Formula; Space group; Case; Theory; Result
triclinic copper titanate (CuTiO3); P-1; -; DFT-r2SCAN; "average second-order on-site IFC of Cu atoms 197 N/m; average second-order on-site IFC of Ti atoms 346 N/m; average second-order on-site IFC of O atoms 211 N/m"
monoclinic Cu2CdGeTe2S2; C2; F at the S position (F_S); r²SCAN with HSE06 band edges; "E(+1/-1) - E_VBM 0.63 eV; E_CBM - E(+1/-1) 0.42 eV"
V4TiC5; R-3m; at 3 GPa; DFT-PBEsol; atomic volume 8.9 Å^3/atom
monoclinic GeAsTe3; P21/m; -; r²SCAN+rVV10; "per-axis rms displacement of Ge atoms from equilibrium at 298 K 0.135 Å; per-axis rms displacement of As atoms from equilibrium at 298 K 0.140 Å; per-axis rms displacement of Te atoms from equilibrium at 298 K 0.117 Å"